First-principles data

DFT-HSE06 gives a vacancy on the selenium sublattice (V_Se) in YSbSe3 (P21/m, no. 11) (site multiplicity 2, Wyckoff letter e, coordinates 0.42 0.25 0.34) (remark: further charges may be stable) a (+2/0) thermodynamic transition level above the valence band edge of 0.74 eV, a (+2/0) thermodynamic transition level below the conduction band edge of 0.60 eV, a (0/−1) thermodynamic transition level above the valence band edge of 1.10 eV and a (0/−1) thermodynamic transition level below the conduction band edge of 0.23 eV.

DD-RSH-CAM gives zirconium at the germanium position (Zr_Ge) in ordered GeSe0.75S0.25 (P-1, no. 2) (Wyckoff position 2i (0.24, 0.62, 0.62)) (remark: further charges may be stable) a (+2/+1) thermodynamic transition level above the valence band edge of 0.58 eV and a (+2/+1) thermodynamic transition level below the conduction band edge of 0.87 eV.

DFT-HSE06 predicts that tungsten at the antimony position (W_Sb) in double perovskite Ba2ScSbO6 has a (+1/0) thermodynamic transition level above the valence band edge of 3.62 eV, a (+1/0) thermodynamic transition level below the conduction band edge of 1.72 eV, a (0/−1) thermodynamic transition level above the valence band edge of 4.12 eV, a (0/−1) thermodynamic transition level below the conduction band edge of 1.22 eV, a (−1/−2) thermodynamic transition level above the valence band edge of 4.62 eV and a (−1/−2) thermodynamic transition level below the conduction band edge of 0.73 eV.

r2SCAN+rVV10 with HSE06 band edges gives magnesium at the copper position (Mg_Cu) in AgCuAl2Te4 (I-4, no. 82) a (+1/−1) thermodynamic transition level above the valence band edge of 1.90 eV and a (+1/−1) thermodynamic transition level below the conduction band edge of 0.22 eV.

r2SCAN with HSE06 band edges predicts that tin at the antimony position (Sn_Sb) in Nb2Ir2GaSb (I-42d, no. 122) has a (0/−1) thermodynamic transition level above the valence band edge of 0.01 eV and a (0/−1) thermodynamic transition level below the conduction band edge of 0.97 eV.

DFT-HSE06 gives a native molybdenum interstitial (Mo_i) in β-magnesium molybdate a (+2/+1) thermodynamic transition level above the valence band edge of 3.25 eV, a (+2/+1) thermodynamic transition level below the conduction band edge of 1.94 eV, a (+1/0) thermodynamic transition level above the valence band edge of 3.91 eV, a (+1/0) thermodynamic transition level below the conduction band edge of 1.28 eV, a (0/−1) thermodynamic transition level above the valence band edge of 5.10 eV and a (0/−1) thermodynamic transition level below the conduction band edge of 0.09 eV.

r2SCAN with HSE06 band edges predicts that fluorine at the selenium position (F_Se) in ordered ZnSe0.2S0.8 (I-4m2, no. 119) has a (+1/−1) thermodynamic transition level above the valence band edge of 2.15 eV and a (+1/−1) thermodynamic transition level below the conduction band edge of 0.90 eV.

r2SCAN with HSE06 band edges predicts that an arsenic-on-silicon antisite defect (As_Si) in chalcopyrite zinc silicon arsenide has a (+1/0) thermodynamic transition level above the valence band edge of 1.00 eV, a (+1/0) thermodynamic transition level below the conduction band edge of 0.77 eV, a (0/−1) thermodynamic transition level above the valence band edge of 1.42 eV and a (0/−1) thermodynamic transition level below the conduction band edge of 0.34 eV.